Computed values

- CaI₂·2H₂O in C2/m: r2SCAN+rVV10 me* (DOS) 0.44 m0, conduction band effective density of states Nc at room temperature 7.2e+18 cm⁻³, energy separation between the two lowest conduction bands 0.03 eV, effective mass of holes 1.1 m0, hole DOS mass mdh 2.4 m0, 300 K effective density of valence-band states NV 9.3e+19 cm⁻³
- C₁₄H₂₀N₂NaO₂P in Cc: r2SCAN+rVV10 me* (DOS) 4.6 m0, conduction band effective density of states Nc at room temperature 2.5e+20 cm⁻³, energy separation between the two lowest conduction bands 0.00 eV, effective mass of holes 8.9 m0, hole DOS mass mdh 14 m0, 300 K effective density of valence-band states NV 1.4e+21 cm⁻³
- BaBrTeTl in R-3m: r2SCAN+rVV10 me* (DOS) 2.8 m0, conduction band effective density of states Nc at room temperature 1.2e+20 cm⁻³, energy separation between the two lowest conduction bands 0.71 eV, effective mass of holes 3.4 m0, hole DOS mass mdh 6.1 m0, 300 K effective density of valence-band states NV 3.8e+20 cm⁻³
- CH₄NaO₇P₂Sm in P2₁/c: r2SCAN+rVV10 me* (DOS) 0.61 m0, conduction band effective density of states Nc at room temperature 1.2e+19 cm⁻³, energy separation between the two lowest conduction bands 0.22 eV, effective mass of holes 8.6 m0, hole DOS mass mdh 9.3 m0, 300 K effective density of valence-band states NV 7.1e+20 cm⁻³
- NaBrO2 in P21/c: DFT (r2SCAN) me* (DOS) 4.1 m0, conduction band effective density of states Nc at room temperature 2.1e+20 cm⁻³, energy separation between the two lowest conduction bands 0.00 eV, effective mass of holes 5.3 m0, hole DOS mass mdh 9.3 m0, 300 K effective density of valence-band states NV 7.1e+20 cm⁻³
- Er₃Na₃Te₈Th in R-3m: r2SCAN+rVV10 me* (DOS) 1.4 m0, conduction band effective density of states Nc at room temperature 4.1e+19 cm⁻³, energy separation between the two lowest conduction bands 0.00 eV, effective mass of holes 0.64 m0, hole DOS mass mdh 1.4 m0, 300 K effective density of valence-band states NV 4e+19 cm⁻³
- C₁₄H₁₃F₃O₅ in P-1: r2SCAN+rVV10 me* (DOS) 6.5 m0, conduction band effective density of states Nc at room temperature 4.2e+20 cm⁻³, energy separation between the two lowest conduction bands 0.02 eV, effective mass of holes 17 m0, hole DOS mass mdh 8.8 m0, 300 K effective density of valence-band states NV 6.6e+20 cm⁻³
- Cs₃O₆PuTl₂ in C2/m: DFT (r2SCAN) me* (DOS) 5.7 m0, conduction band effective density of states Nc at room temperature 3.4e+20 cm⁻³, energy offset of the next same-spin conduction band 0.07 eV, opposite-spin CB edge relative to the overall CB minimum 0.13 eV, effective mass of holes 2.5 m0, hole DOS mass mdh 4.2 m0
- CoMnO₈P₂ in P1: r2SCAN+U me* (DOS) 3.4 m0, conduction band effective density of states Nc at room temperature 1.6e+20 cm⁻³, energy offset of the next same-spin conduction band 0.02 eV, opposite-spin CB edge relative to the overall CB minimum 0.30 eV, effective mass of holes 3.5 m0, hole DOS mass mdh 2.6 m0
- HI₂Pu in R3m: r2SCAN+rVV10 me* (DOS) 9.1 m0, conduction band effective density of states Nc at room temperature 6.9e+20 cm⁻³, energy offset of the next same-spin conduction band 0.12 eV, hole DOS mass mdh 24 m0, 300 K effective density of valence-band states NV 3e+21 cm⁻³, energy separation to the next valence band of the same spin 0.14 eV
- SrCd2UO6 in R3: DFT (r2SCAN) me* (DOS) 37 m0, conduction band effective density of states Nc at room temperature 5.5e+21 cm⁻³, energy separation between the two lowest conduction bands 0.58 eV, effective mass of holes 6.1 m0, hole DOS mass mdh 12 m0, 300 K effective density of valence-band states NV 9.8e+20 cm⁻³
- Ba2Sc2O5 in C2/c: DFT (r2SCAN) me* (DOS) 0.73 m0, conduction band effective density of states Nc at room temperature 1.6e+19 cm⁻³, energy separation between the two lowest conduction bands 0.56 eV, effective mass of holes 3.4 m0, hole DOS mass mdh 6.2 m0, 300 K effective density of valence-band states NV 3.9e+20 cm⁻³
- Hg₂MgS₃ in Imm2: r2SCAN+rVV10 me* (DOS) 0.13 m0, conduction band effective density of states Nc at room temperature 1.2e+18 cm⁻³, energy separation between the two lowest conduction bands 2.99 eV, effective mass of holes 0.67 m0, hole DOS mass mdh 1.1 m0, 300 K effective density of valence-band states NV 3.1e+19 cm⁻³
- K4O(NO2)2 in Ccce: DFT (r2SCAN) me* (DOS) 21 m0, conduction band effective density of states Nc at room temperature 2.4e+21 cm⁻³, energy separation between the two lowest conduction bands 0.00 eV, effective mass of holes 2.0 m0, hole DOS mass mdh 7.1 m0, 300 K effective density of valence-band states NV 4.7e+20 cm⁻³
- AuBr₂ClCs₄ in P2/m: r2SCAN+rVV10 me* (DOS) 1.1 m0, conduction band effective density of states Nc at room temperature 2.8e+19 cm⁻³, energy separation between the two lowest conduction bands 0.38 eV, effective mass of holes 4.1 m0, hole DOS mass mdh 4.1 m0, 300 K effective density of valence-band states NV 2.1e+20 cm⁻³
- H₂IPr in R-3m: r2SCAN+rVV10 me* (DOS) 3.7 m0, conduction band effective density of states Nc at room temperature 1.8e+20 cm⁻³, energy separation between the two lowest conduction bands 0.37 eV, effective mass of holes 0.41 m0, hole DOS mass mdh 0.66 m0, 300 K effective density of valence-band states NV 1.4e+19 cm⁻³
- KTl2PrI6 in R3: r2SCAN+rVV10 me* (DOS) 5.4 m0, conduction band effective density of states Nc at room temperature 3.2e+20 cm⁻³, energy separation between the two lowest conduction bands 0.00 eV, effective mass of holes 1.3 m0, hole DOS mass mdh 1.2 m0, 300 K effective density of valence-band states NV 3.4e+19 cm⁻³
- At₃CsK₂ in P-3m1: r2SCAN+rVV10 me* (DOS) 0.28 m0, conduction band effective density of states Nc at room temperature 3.8e+18 cm⁻³, energy separation between the two lowest conduction bands 1.24 eV, effective mass of holes 2.4 m0, hole DOS mass mdh 3.0 m0, 300 K effective density of valence-band states NV 1.3e+20 cm⁻³
- SrZrSe3 in Pnma: r2SCAN+rVV10 me* (DOS) 0.70 m0, conduction band effective density of states Nc at room temperature 1.5e+19 cm⁻³, energy separation between the two lowest conduction bands 0.05 eV, effective mass of holes 0.45 m0, hole DOS mass mdh 0.50 m0, 300 K effective density of valence-band states NV 8.8e+18 cm⁻³
- Sc₄Se₉Y₂ in P-3c1: r2SCAN+rVV10 me* (DOS) 5.1 m0, conduction band effective density of states Nc at room temperature 2.9e+20 cm⁻³, energy separation between the two lowest conduction bands 0.00 eV, effective mass of holes 0.54 m0, hole DOS mass mdh 0.55 m0, 300 K effective density of valence-band states NV 1e+19 cm⁻³
- CaCl₈K₆ in Fm-3m: r2SCAN+rVV10 me* (DOS) 0.48 m0, conduction band effective density of states Nc at room temperature 8.3e+18 cm⁻³, energy separation between the two lowest conduction bands 0.88 eV, effective mass of holes 7.5 m0, hole DOS mass mdh 11 m0, 300 K effective density of valence-band states NV 9.6e+20 cm⁻³
- BaBi₂Na₂Rb₂ in R-3m: r2SCAN+rVV10 me* (DOS) 0.10 m0, conduction band effective density of states Nc at room temperature 8e+17 cm⁻³, energy separation between the two lowest conduction bands 1.51 eV, effective mass of holes 0.94 m0, hole DOS mass mdh 1.8 m0, 300 K effective density of valence-band states NV 6.3e+19 cm⁻³
- MnN₆Na₃Np₂ in C2/m: DFT (r2SCAN) me* (DOS) 3.0 m0, conduction band effective density of states Nc at room temperature 1.3e+20 cm⁻³, energy offset of the next same-spin conduction band 0.29 eV, effective mass of holes 10 m0, hole DOS mass mdh 7.4 m0, 300 K effective density of valence-band states NV 5.1e+20 cm⁻³
- B₃BiCd₄O₁₀ in Cm: DFT (r2SCAN) me* (DOS) 1.1 m0, conduction band effective density of states Nc at room temperature 3e+19 cm⁻³, energy separation between the two lowest conduction bands 0.92 eV, effective mass of holes 3.8 m0, hole DOS mass mdh 5.9 m0, 300 K effective density of valence-band states NV 3.6e+20 cm⁻³